First-principles data

We ran DFT-r2SCAN on hexagonal Sn2MgBaSe6 (P-62m) and found that its cell volume (Z = 1) is 305.1 Å³. We ran DFT-PBE on tetragonal Sr4As2O (I4/mmm) and found that its cell volume (14 atoms) is 390.3 Å³. We ran r²SCAN+rVV10 on orthorhombic NpCdCsTe3 (Cmcm) and found that its cell volume is 917.0 Å³ and its number of formula units Z is 4. When monoclinic NbTa2PO2 (Pm) is calculated with SevenNet-l3i5 (machine-learned potential) (remark: doubtful: it relaxed to a cell whose proportions differ from the given one's by over 8%), the cell volume (6 atoms) is 78.92 Å³. When tetragonal AlPt6Ta (P4/mmm) is calculated with MACE-MPA-0 (machine-learned potential), the cell volume (Z = 1) is 123.5 Å³. We ran DFT-r2SCAN on orthorhombic GaNbGe (Cmcm) and found that its cell volume (12 atoms) is 195.5 Å³. When trigonal NbFeBr6 (P-31m) is calculated with PBE+U, the cell volume is 299.8 Å³, the number of formula units Z is 1 and the volume per atom is 37.47 Å³. When AgMgScS3 (Imm2) is calculated with r²SCAN+rVV10, the cell volume is 222.7 Å³ and the number of formula units Z is 2. When orthorhombic SnCdPb2S4 (Pmm2) is calculated with DFT-r2SCAN, the cell volume is 196.3 Å³, the number of atoms in the cell is 8 and the volume per atom is 24.54 Å³. We ran HSE12s+SOC on rhombohedral GaCuNiLa (R3m) and found that its cell volume (hexagonal axes) is 229.9 Å³ and its number of atoms in the cell is 12. When BiSBr (P3m1) is calculated with r²SCAN+rVV10, the cell volume (3 atoms) is 89.46 Å³. We ran DFT-r2SCAN on cubic ZnPdY2 (Fm-3m) and found that its cell volume (16 atoms) is 351.7 Å³.